Computed values

* monoclinic Ni5P6O22 (space group P2_1/c, No. 14): r²SCAN+U volume of the unit cell 811.8 Å³, number of atoms in the cell 66
* trigonal NiZn2Cu3Na3O6 (space group P31m, No. 157): PET-OMat-S (machine-learned potential) volume of the unit cell 189.0 Å³, number of formula units Z 1
* SrAg2SnS4 (space group I222): PET-OMAD-S+D3(BJ) (machine-learned potential) volume of the unit cell (16 atoms) 349.3 Å³, volume per atom 21.83 Å³
* tetragonal sodium orthotantalate (space group I-42m, No. 121): HSE06 volume of the unit cell (Z = 2) 258.3 Å³
* monoclinic SnInCu3Pd4 (space group Cm, No. 8): HSEsol volume of the unit cell 263.2 Å³, number of atoms in the cell 18
* monoclinic Sc2Sr2O5 (space group C2/m, No. 12): r²SCAN+rVV10 volume of the unit cell 260.6 Å³, number of atoms in the cell 18
* rhombohedral BiAlCdTe (space group R3m, No. 160): PBEsol volume of the unit cell (hexagonal axes) 395.4 Å³, number of formula units Z 3
* Pd2In3 (space group P-3m1): PET-MAD-S 1.6 (machine-learned potential) volume of the unit cell 99.65 Å³, number of formula units Z 1, volume per atom 19.93 Å³
* rhombohedral GeZnSn2O6 (space group R3, No. 146): PBEsol volume of the unit cell (hexagonal axes, 30 atoms) 444.1 Å³, volume per atom 14.80 Å³
* Au2O(SeO3)2 (space group Pba2): r²SCAN+rVV10 volume of the unit cell (Z = 2) 313.7 Å³
* TaNbMo (space group I4/mmm): BEEF-vdW volume of the unit cell (24 atoms) 416.8 Å³
* tetragonal AlSc2YN (space group P4/mmm, No. 123): r2SCAN volume of the unit cell 93.25 Å³, number of formula units Z 1